Computed values

Task: estimate the PBE result for TiTa in Cmmm.
Answer: cell volume V 70.67 Å³ and number of formula units Z 2

Q: What does r²SCAN give for Ca2MgS3 in P-3m1?
A: The cell volume (Z = 1) is 127.1 Å³.

Q: What does SCAN+rVV10 give for galena (PbS) in Fm-3m?
A: The conventional cell volume (8 atoms) is 209.2 Å³ and the volume per atom is 26.15 Å³.

Q: What does r²SCAN give for ZrTi3As2 in I4mm?
A: The cell volume is 202.4 Å³ and the number of formula units Z is 2.

Q: What does r2SCAN+rVV10 give for Au4S in P21/c?
A: The unit cell volume (Z = 16) is 1472 Å³.

Task: estimate the PBEsol result for SiC3 in P-4m2.
Answer: conventional cell volume 32.29 Å³, number of formula units Z 1 and volume per atom 8.073 Å³

Q: What does PET-OMAD-S (machine-learned potential) give for Pt6GaSb in P4/mmm?
A: The volume of the conventional unit cell is 124.2 Å³ and the number of atoms in the cell is 8.

Q: What does SevenNet-l3i5 (machine-learned potential) give for Mn3B4 in Immm?
A: The unit cell volume is 112.5 Å³ and the number of atoms in the cell is 14.

Q: What does optPBE-vdW give for Sn2STe3 in P-3m1?
A: The volume of the unit cell (12 atoms) is 380.0 Å³ and the volume per atom is 31.67 Å³.

Task: estimate the r²SCAN result for Ca2PN3 in Cmc2_1.
Answer: conventional cell volume 330.0 Å³ and number of formula units Z 4

Task: estimate the PBE+D3(BJ) result for LiBS2 in R3m.
Answer: volume of the unit cell (hexagonal axes) 175.6 Å³ and number of atoms in the cell 12

Task: estimate the r2SCAN+D3(BJ) result for Cd5Hg3O8 in P1.
Answer: conventional cell volume 224.2 Å³ and number of atoms in the cell 16